DFT results

r2SCAN+D3(BJ) run on AgAuS (P2_1/m), +2% (100) biaxial strain finished: distance from Ag to its farthest first-shell neighbor = 2.526 angstrom, strain component in the direction normal to (100) = -3.039 %